First-principles data

AgGaSeS (space group Cc)
functional: r2SCANh
unit cell volume (16 atoms): 368.8 Å³

WMoS3Se (space group R3m)
functional: r2SCAN+rVV10
cell volume V (hexagonal axes): 336.6 Å³
number of formula units Z: 3
volume per atom: 18.70 Å³

InP (space group I4/m)
functional: SOGGA
unit cell volume (Z = 8): 330.3 Å³
volume per atom: 20.64 Å³

Mg6Te5Se (space group C2/m)
functional: DFT-r2SCAN
volume of the conventional unit cell: 606.6 Å³
number of atoms in the cell: 24

BaHg2(AsO4)2 (space group P21/c)
functional: DFT-r2SCAN
cell volume V: 871.5 Å³
number of formula units Z: 4

manganese(II) orthosilicate (space group I-42m)
functional: PET-OMat-S (machine-learned potential)
remark: not the ground state
cell volume V: 199.6 Å³
number of atoms in the cell: 14

Na3Ho3TeS8 (space group R-3m)
functional: DFT-r2SCAN
cell volume (hexagonal axes, Z = 3): 1069 Å³

rock-salt MgS (space group Fm-3m)
functional: WC
unit cell volume: 139.5 Å³
number of atoms in the cell: 8
volume per atom: 17.44 Å³

β-molybdenum digermanide (space group I4/mmm)
functional: BEEF-vdW
volume of the unit cell (6 atoms): 92.72 Å³
volume per atom: 15.45 Å³

In6PSb5 (space group P-4m2)
functional: PET-OMat-S (machine-learned potential)
unit cell volume: 416.5 Å³
number of atoms in the cell: 12

BeGa2Te3Se (space group P1)
functional: B3LYP+SOC
cell volume: 202.2 Å³
number of formula units Z: 1

Y7ZrW4N16 (space group P-1)
functional: DFT-r2SCAN
unit cell volume: 425.3 Å³
number of formula units Z: 1

fcc aluminium
functional: DFT-PBE
unit cell volume: 65.65 Å³
number of atoms in the cell: 4

Hg4ZnCd5S6Te4 (space group Cm)
functional: DFT-PBEsol
volume of the unit cell: 1115 Å³
number of formula units Z: 2
volume per atom: 27.87 Å³

WFeRu6 (space group P4/mmm)
functional: DFT-r2SCAN
remark: not the ground state
volume of the unit cell: 109.5 Å³
number of atoms in the cell: 8

In5CN4 (space group I4/m)
functional: GFN1-xTB (tight binding)
conventional cell volume: 288.4 Å³
number of formula units Z: 2

Cs3MgTiBr9 (space group P6322)
functional: DFT-r2SCAN
volume of the unit cell: 964.0 Å³
number of atoms in the cell: 28

La3NpO6Cl3 (space group P63/m)
functional: DFT-r2SCAN
conventional cell volume (26 atoms): 442.3 Å³
volume per atom: 17.01 Å³

Ti3MoCN (space group Amm2)
functional: MACE-MPA-0 (machine-learned potential)
cell volume V (Z = 2): 150.4 Å³

In2Ga2STe3 (space group P3m1)
functional: rVV10
conventional cell volume: 255.5 Å³
number of formula units Z: 1

calcia (space group P63/mmc)
functional: WC
unit cell volume: 54.30 Å³
number of atoms in the cell: 4
volume per atom: 13.58 Å³

CaCu5-type LaCo5
functional: MACE-MPA-0 (machine-learned potential)
conventional cell volume: 87.53 Å³
number of formula units Z: 1

GaAl2Bi3 (space group P3m1)
functional: DFT-PBEsol
cell volume: 383.2 Å³
number of atoms in the cell: 12

Ti5CN3 (space group R3m)
functional: DFT-r2SCAN
unit cell volume (hexagonal axes, Z = 12): 1152 Å³